Ag2SiP2 (I-42d) by r²SCAN => number of electrons in occupied 4d states per Ag atom 9.8, mean energy of the filled silver 4d states measured from the valence band edge -4.54 eV, number of electrons in occupied 3p states per Si atom 2.5, number of electrons in occupied 3p states per P atom 4.0, mean energy of the filled phosphorus 3p states measured from the valence band edge -3.73 eV
Y2ZnC (P63/mmc) by r²SCAN => number of electrons in occupied 4d states per Y atom 2.0, number of electrons in occupied 3d states per Zn atom 10, centre of gravity of the occupied Zn 3d states with respect to the Fermi energy -7.18 eV, number of electrons in occupied 2p states per C atom 3.4, centre of gravity of the occupied C 2p states with respect to the Fermi energy -1.73 eV
RbVP2O7 (P21/c) by r²SCAN+U => number of electrons in occupied 4p states per Rb atom 6.0, mean energy of the filled rubidium 4p states measured from the valence band edge -9.92 eV, number of electrons in occupied 3d states per V atom 3.0, mean energy of the filled vanadium 3d states measured from the valence band edge -2.27 eV, number of electrons in occupied 3p states per P atom 1.1, mean energy of the filled phosphorus 3p states measured from the valence band edge -6.88 eV
Mg2Zn2In (Cmmm) by r²SCAN => number of electrons in occupied 3d states per Zn atom 10, centre of gravity of the occupied Zn 3d states with respect to the Fermi energy -7.80 eV, number of electrons in occupied 5s states per In atom 1.6, centre of gravity of the occupied In 5s states with respect to the Fermi energy -5.68 eV, number of electrons in occupied 5p states per In atom 3.2, centre of gravity of the occupied In 5p states with respect to the Fermi energy -3.09 eV
C19H12ClF3O3 (P-1) by r²SCAN+rVV10 => number of electrons in occupied 2p states per C atom 2.6, mean energy of the filled carbon 2p states measured from the valence band edge -5.17 eV, number of electrons in occupied 1s states per H atom 0.6, mean energy of the filled hydrogen 1s states measured from the valence band edge -6.36 eV, number of electrons in occupied 2p states per O atom 4.5, mean energy of the filled oxygen 2p states measured from the valence band edge -4.51 eV
LiNdTi2O6 (Pmc21) by r²SCAN => number of electrons in occupied 5d states per Nd atom 1.2, mean energy of the filled neodymium 5d states measured from the valence band edge -2.49 eV, number of electrons in occupied 3d states per Ti atom 2.0, mean energy of the filled titanium 3d states measured from the valence band edge -2.82 eV, number of electrons in occupied 2p states per O atom 4.9, mean energy of the filled oxygen 2p states measured from the valence band edge -1.91 eV
Tl3CmCl6 (P21/c) by r²SCAN+rVV10 => number of electrons in occupied 3p states per Cl atom 5.4, mean energy of the filled chlorine 3p states measured from the valence band edge -1.96 eV
AsI3 (R-3) by r²SCAN+rVV10 => number of electrons in occupied 4s states per As atom 2.0, mean energy of the filled arsenic 4s states measured from the valence band edge -10.03 eV, number of electrons in occupied 4p states per As atom 2.7, number of electrons in occupied 5p states per I atom 5.1, mean energy of the filled iodine 5p states measured from the valence band edge -1.56 eV
Cu3RhF9 (Cc) by r²SCAN+U => number of electrons in occupied 3d states per Cu atom 9.1, mean energy of the filled copper 3d states measured from the valence band edge -4.00 eV, number of electrons in occupied 4d states per Rh atom 7.0, mean energy of the filled rhodium 4d states measured from the valence band edge -1.83 eV, number of electrons in occupied 2p states per F atom 5.7, mean energy of the filled fluorine 2p states measured from the valence band edge -4.20 eV
CaMgIn (Pnma) by r²SCAN => number of electrons in occupied 5s states per In atom 1.6, centre of gravity of the occupied In 5s states with respect to the Fermi energy -5.48 eV, number of electrons in occupied 5p states per In atom 3.6, centre of gravity of the occupied In 5p states with respect to the Fermi energy -1.49 eV
C3H10I3NO3Pb (C2) by r²SCAN+rVV10 => number of electrons in occupied 6p states per Pb atom 1.6, mean energy of the filled lead 6p states measured from the valence band edge -3.12 eV, number of electrons in occupied 2p states per C atom 2.5, mean energy of the filled carbon 2p states measured from the valence band edge -5.77 eV, number of electrons in occupied 2p states per O atom 4.7, mean energy of the filled oxygen 2p states measured from the valence band edge -5.04 eV
Ni7Zn6Ge2 (Fd-3m) by r²SCAN => number of electrons in occupied 3d states per Ni atom 9.0, centre of gravity of the occupied Ni 3d states with respect to the Fermi energy -2.00 eV, number of electrons in occupied 3d states per Zn atom 10, centre of gravity of the occupied Zn 3d states with respect to the Fermi energy -7.57 eV, number of electrons in occupied 4s states per Ge atom 1.6, centre of gravity of the occupied Ge 4s states with respect to the Fermi energy -9.51 eV
YAuZnGa2 (I-4m2) by r²SCAN => number of electrons in occupied 4d states per Y atom 2.1, centre of gravity of the occupied Y 4d states with respect to the Fermi energy -2.26 eV, number of electrons in occupied 5d states per Au atom 9.6, centre of gravity of the occupied Au 5d states with respect to the Fermi energy -5.24 eV, number of electrons in occupied 3d states per Zn atom 9.9, centre of gravity of the occupied Zn 3d states with respect to the Fermi energy -7.58 eV
RbTlFeCl5 (C2/c) by r²SCAN+U+rVV10 => number of electrons in occupied 4p states per Rb atom 6.0, mean energy of the filled rubidium 4p states measured from the valence band edge -8.96 eV, number of electrons in occupied 6s states per Tl atom 1.9, mean energy of the filled thallium 6s states measured from the valence band edge -2.94 eV, number of electrons in occupied 6p states per Tl atom 0.7, number of electrons in occupied 3d states per Fe atom 5.8
AlVMoO6 (P42nm) by r²SCAN+U => number of electrons in occupied 3p states per Al atom 0.6, mean energy of the filled aluminum 3p states measured from the valence band edge -5.02 eV, number of electrons in occupied 3d states per V atom 2.9, mean energy of the filled vanadium 3d states measured from the valence band edge -3.13 eV, number of electrons in occupied 4d states per Mo atom 3.4, mean energy of the filled molybdenum 4d states measured from the valence band edge -4.29 eV
Ba3Pt2Bi7 (P2/m) by r²SCAN+rVV10 => number of electrons in occupied 6p states per Bi atom 3.6, centre of gravity of the occupied Bi 6p states with respect to the Fermi energy -2.73 eV